[HSE06@PBE] Au2S (space group Pn-3m), +1% biaxial strain in the (001) plane: calculated Eg = 2.54 eV
[HSE] PbPdF6 (space group R-3m): calculated Eg = 3.19 eV
[r²SCAN+rVV10] Sn₄O(PO₄)₂ (space group P2₁, no. 4): volumetric mass density = 4.88 g/cm^3, formation energy ΔEcp relative to the most competing phases = 31 meV per atom, cohesive energy = 5.03 eV/atom
[r²SCAN] Ac₂O₂Te (space group P-3m1, no. 164): volumetric mass density = 8.12 g/cm^3, formation energy ΔEcp relative to the most competing phases = 119 meV per atom, cohesive energy = 6.16 eV/atom
[LDA] In₂Sb (space group I4/mmm, no. 139): net magnetic moment μ = 0.00 μB/atom
[GGA-PBEsol] CsCl-type MgRh: Poisson's ratio νH in the Hill approximation = 0.284, longitudinal sound speed in the polycrystalline material = 5.483 km/s, transverse sound velocity vt of the polycrystalline aggregate = 3.013 km/s, Debye temperature from elastic wave velocities = 408.6 K
[GGA-PBEsol] Cs2NiF6 (space group Fm-3m): Poisson's ratio νH in the Hill approximation = 0.323, longitudinal sound speed in the polycrystalline material = 2.587 km/s, transverse sound velocity vt of the polycrystalline aggregate = 1.324 km/s, Debye temperature from elastic wave velocities = 164.9 K
[PBE+U] Cu₂MnGeO₄ (space group Pc, no. 7): largest local magnetic moment (spin contribution) = 4.570 μB